PdCo8 (I4/mmm, no. 139) (+1% equibiaxial strain in (001)) was studied in r²SCAN, where its wavenumber of the lowest-lying optical phonon at the Brillouin zone centre (negative if imaginary) equals 147.3 1/cm.